Calculated properties

WZ InP by PET-MAD-S 1.6+D3(BJ) (machine-learned potential) => cell volume V 101.4 Å³, number of atoms in the cell 4
PtGeS in #29 by DFT-r2SCAN => unit cell volume (Z = 4) 205.3 Å³
CsGaC9Te2 in #12 by r2SCAN+rVV10 => unit cell volume 1935 Å³, number of formula units Z 8
ZnCN2 in #194 by PET-OMat-S (machine-learned potential) => cell volume V (8 atoms) 88.25 Å³, volume per atom 11.03 Å³
Al2AsP in #156 by PET-MAD-S 1.6 (machine-learned potential) => unit cell volume 260.3 Å³, number of formula units Z 3
fcc Cu by optB88-vdW => volume of the conventional unit cell 47.67 Å³, number of atoms in the cell 4
Nb3W in #223 by DFT-HSE06 => cell volume V (Z = 2) 140.7 Å³
Y2GaP in #63 by DFT-HSE06 => volume of the conventional unit cell (Z = 4) 376.5 Å³, volume per atom 23.53 Å³
ScPd3B in #221 by HISS => cell volume (5 atoms) 73.61 Å³
ZnGeN2 in #14 by DFT-PBE => cell volume V 199.6 Å³, number of formula units Z 4
Ir2P in Fm-3m by MACE-MPA-0 (machine-learned potential) => conventional cell volume (Z = 4) 170.9 Å³, volume per atom 14.25 Å³
Al2SeS in #11 by DFT (LDA) => volume of the unit cell 179.6 Å³, number of formula units Z 2, volume per atom 22.45 Å³
Co6ZnGaGe4 in #191 by DFT-PBEsol => unit cell volume (Z = 1) 161.2 Å³
Li4Nb4S7O in #8 by DFT-PBEsol => volume of the unit cell (Z = 2) 471.1 Å³
ordered GeTe0.8Se0.2 in #12 by r2SCAN+rVV10 => conventional cell volume 504.8 Å³, number of atoms in the cell 20
TaRuCu2 in #123 by RPBE => conventional cell volume 56.80 Å³, number of formula units Z 1